## AlBO3 (No. 15)
r2SCAN0 results
theoretical band-gap energy: 9.9 eV